[PBE+D3(BJ)] WSnS4 in P-6m2: volume of the unit cell (6 atoms) = 117.1 Å³, volume per atom = 19.51 Å³
[DFT-PBEsol] CoPt2Si6 in P-3m1: conventional cell volume (Z = 1) = 132.4 Å³
[PET-OMAD-S (machine-learned potential)] Pb3S2Te in P-3m1: unit cell volume (Z = 1) = 168.8 Å³, volume per atom = 28.14 Å³
[PET-OMat-S+D3(BJ) (machine-learned potential)] WMo3S8 in Cm: unit-cell volume = 420.3 Å³, number of formula units Z = 2, volume per atom = 17.51 Å³
[DFT (r2SCAN)] PtW in Amm2: unit-cell volume (Z = 6) = 184.2 Å³, volume per atom = 15.35 Å³
[DFT (r2SCAN)] In4Ni2Sc3 in P-6: unit cell volume (9 atoms) = 172.7 Å³, volume per atom = 19.19 Å³
[DFT (r2SCAN)] As7Ba3Cd4CeLiMg in Pm: volume of the unit cell (Z = 2) = 935.3 Å³
[rev-vdW-DF2] CHfSiSn in P3m1: volume of the conventional unit cell = 212.8 Å³, number of atoms in the cell = 12, volume per atom = 17.73 Å³
[r2SCAN+U] FeMoO7Y2 in Imma: conventional cell volume = 528.4 Å³, number of atoms in the cell = 44
[PET-MAD-S 1.6 (machine-learned potential)] NaF in Pm-3m: volume of the unit cell (Z = 1) = 21.80 Å³
[DFT (r2SCAN)] O5SnW in Cm: unit-cell volume = 196.8 Å³, number of formula units Z = 2
[DFT-PBE] Cd5HgS3Se3 in Cm: unit cell volume (Z = 2) = 683.0 Å³, volume per atom = 28.46 Å³
[optB88-vdW] PdPt2Sn in P4/mmm: volume of the unit cell = 66.66 Å³, number of atoms in the cell = 4
[r2SCAN+D3(BJ)] C12H16CdN2S8 in C2/m: cell volume (78 atoms) = 1058 Å³
[r2SCAN+rVV10] In2K2Te3 in C2/m: cell volume V = 1043 Å³, number of atoms in the cell = 28, volume per atom = 37.25 Å³
[PBE+U] CdCoF6Rb2 in Cmmm: volume of the conventional unit cell (20 atoms) = 330.8 Å³